{"formula": "MgTe", "sg": "F-43m", "xc": "DFT-r2SCAN", "cell volume [Å³]": 269.7, "number of atoms in the cell": 8}
{"formula": "Ga3PAs2", "sg": "P3m1", "xc": "DFT-PBEsol", "cell volume [Å³]": 130.6, "number of atoms in the cell": 6, "volume per atom [Å³]": 21.77}